DFT results

Ca2RhAs2 (C2/m, monoclinic)
functional: r2SCAN
C44: 35.1 GPa
C55: 36.7 GPa
C66: 46.1 GPa
C15: 0.0 GPa
C25: -1.2 GPa
C35: 8.9 GPa

P (elemental phosphorus) (P-3m1, trigonal)
functional: r2SCAN+rVV10
C11: 182 GPa
C12: 20.9 GPa
C13: 6.8 GPa
C33: 18.6 GPa
C44: 9.4 GPa
C14: -1.2 GPa

Nd6Si4S17 (P-1, triclinic)
functional: r2SCAN
C24: 2.7 GPa
C25: -9.0 GPa
C26: -4.1 GPa
C34: 3.8 GPa
C35: -1.6 GPa
C36: -4.7 GPa

Y3Pt4Ga2 (C2/m, monoclinic)
functional: r2SCAN
C44: 28.5 GPa
C55: 42.9 GPa
C66: 36.0 GPa
C15: -13.3 GPa
C25: -27.9 GPa
C35: -8.6 GPa

Li10Zn4O9 (P42/nmc, tetragonal)
functional: r2SCAN
C11: 194 GPa
C12: 57.3 GPa
C13: 68.4 GPa
C33: 178 GPa
C44: 70.2 GPa
C66: 50.0 GPa

Y4N2Te2S (C2/m, monoclinic)
functional: r2SCAN
C11: 92.6 GPa
C12: 37.9 GPa
C13: 26.3 GPa
C22: 142 GPa
C23: 33.2 GPa
C33: 120 GPa

GaTe (gallium(II) telluride) (C2/m, monoclinic)
functional: r2SCAN+rVV10
C44: 5.0 GPa
C55: 14.9 GPa
C66: 7.8 GPa
C15: 3.3 GPa
C25: 1.1 GPa
C35: -2.4 GPa

Y6Rh5Ga (Immm)
functional: r2SCAN
C11: 154 GPa
C12: 84.3 GPa
C13: 80.4 GPa
C22: 155 GPa
C23: 81.8 GPa
C33: 158 GPa

MnNiAs4 (P2/m, monoclinic)
functional: r2SCAN
C11: 171 GPa
C12: 80.8 GPa
C13: 52.3 GPa
C22: 85.9 GPa
C23: 34.7 GPa
C33: 216 GPa

TaW3 (P2/m, monoclinic)
functional: r2SCAN
C46: 14.1 GPa

Mg2ZrZn (P4mm, tetragonal)
functional: r2SCAN
C11: 106 GPa
C12: 40.2 GPa
C13: 43.5 GPa
C33: 85.7 GPa
C44: 65.0 GPa
C66: 33.6 GPa

Bi3CuO6 (P2/m, monoclinic)
functional: r2SCAN
C44: 19.7 GPa
C55: 45.0 GPa
C66: 27.5 GPa
C15: -6.9 GPa
C25: -7.1 GPa
C35: -30.5 GPa

C14H15NO3 (P21, monoclinic)
functional: r2SCAN+rVV10
C44: 5.1 GPa
C55: 6.4 GPa
C66: 3.8 GPa
C15: -3.7 GPa
C25: 0.2 GPa
C35: -2.1 GPa

YCu2P2 (P-3m1, trigonal)
functional: r2SCAN
C11: 191 GPa
C12: 64.9 GPa
C13: 75.6 GPa
C33: 181 GPa
C44: 35.0 GPa
C14: 11.6 GPa

IrSbSe4 (C2/m, monoclinic)
functional: r2SCAN+rVV10
C44: 52.4 GPa
C55: 32.2 GPa
C66: 18.2 GPa
C15: -19.4 GPa
C25: -4.3 GPa
C35: -38.3 GPa

CaAg2AlF8 (P2/m)
functional: r2SCAN
C44: 5.0 GPa
C55: 32.0 GPa
C66: 12.4 GPa
C15: -13.5 GPa
C25: 1.6 GPa
C35: -0.1 GPa

Ca13Pd2 (P-1, triclinic)
functional: r2SCAN
C11: 34.7 GPa
C12: 10.6 GPa
C13: 10.5 GPa
C22: 33.7 GPa
C23: 13.2 GPa
C33: 33.7 GPa

LaPdAl11 (C2/m)
functional: r2SCAN
C44: 52.8 GPa
C55: 36.1 GPa
C66: 47.2 GPa
C15: -2.4 GPa
C25: -11.3 GPa
C35: 5.3 GPa

C9H11ClN4 (P-1, triclinic)
functional: r2SCAN+rVV10
C45: -0.1 GPa
C46: -0.9 GPa
C56: -0.2 GPa

C16H11AgF2N3O2P (P-1, triclinic)
functional: r2SCAN+rVV10
C11: 18.0 GPa
C12: 6.4 GPa
C13: 30.9 GPa
C22: 23.0 GPa
C23: 19.5 GPa
C33: 134 GPa

CaLaMo2O8 (I-4, tetragonal)
functional: r2SCAN+U and HSE06
C16: 28.5 GPa

Sr5P8 (C2/m, monoclinic)
functional: r2SCAN+rVV10
C44: 37.2 GPa
C55: 41.2 GPa
C66: 35.2 GPa
C15: -6.2 GPa
C25: 12.0 GPa
C35: 0.9 GPa

C12H20N2O6 (P-1, triclinic)
functional: r2SCAN+rVV10
C45: 5.2 GPa
C46: 8.1 GPa
C56: 4.6 GPa

Mn3Se2S2 (P-1, triclinic)
functional: r2SCAN
C11: 84.2 GPa
C12: 41.0 GPa
C13: 31.3 GPa
C22: 111 GPa
C23: 35.8 GPa
C33: 76.2 GPa